Computed values

MgCdO2 (R3m), Li on Cd's site; r2SCAN with HSE06 band edges (remark: further charges may be stable); unpaired-spin count for q = 0 1; unpaired-spin count for q = -1 0.00
BaAl2Te4 (P4/nbm), K incorporated on the Ba sublattice (KBa); r2SCAN+rVV10 with HSE06 band edges (remark: further charges may be stable); unpaired-spin count for q = 0 1; unpaired-spin count for q = -1 0.00
Y4C7 (P2_1/c), Al incorporated on the C sublattice (AlC), crystallographic site 4e, x/a = 0.3, y/b = 0.65, z/c = 0.24; r2SCAN with HSE06 band edges; unpaired-spin count for q = 0 1; unpaired-spin count for q = -1 0.00
rutile HfO2 (P4_2/mnm), vacancy on the Hf sublattice (VHf); r2SCAN with HSE06 band edges (remark: further charges may be stable); unpaired-spin count for q = +1 1; unpaired-spin count for q = -4 0.00